Simulation summary

Within r2SCAN + SOC, BaAgP [P63/mmc] (remark: The undoped crystal's own electrons and holes change the coefficient by 10 μV/K or more up to 10¹⁸ per cm³ at 600 K and up to 10¹⁹ at 900 K, and the second set's often at heavier doping and lower temperature too. Those values hang on the gap, and on giving electrons and holes the same relaxation time. r2SCAN usually makes a gap too narrow. HSE06 gives these bands a gap of 0.74 eV) is found to have a undoped Seebeck coefficient with scattering by density of states (300 K) of 599 μV/K, a undoped Seebeck coefficient with scattering by density of states (600 K) of 341 μV/K and a undoped Seebeck coefficient with scattering by density of states (900 K) of 250 μV/K.
AuCaBaTe3 [#63] was studied in r2SCAN+rVV10, where its unscreened plasma energy of free electrons equals 2.05 eV, its least unscreened plasma energy over polarisations equals 1.59 eV, its lowest plasmon equals 12.91 eV, its sunlight absorbed by an opaque piece equals 73 %, its daylight through a 10 nm film equals 85 % and its width of hyperbolic range equals 0.00 eV.
Within HSE06 hybrid DFT, interstitial As in As2Se3 [P-1] is found to have a transition level above valence band (+1/0) of 1.02 eV, a transition level below conduction band (+1/0) of 0.88 eV, a transition level above valence band (0/-1) of 1.06 eV and a transition level below conduction band (0/-1) of 0.84 eV.
Within r2SCAN shifted to the HSE06 gap, SnLaF7 [#4] is found to have a refractive index at 589 nm (at 22° from a) of 1.45, a refractive index at 589 nm (along b) of 1.46 and a refractive index at 589 nm (at 34° from c) of 1.47.